Simulation summary

[rMGGAC] tetragonal cadmium sulfide(110) surface (#136), t_film = 17.5 Å: E_vac − EF = 4.72 eV [lab value: CdS (P63mc): work function = 4.7 eV]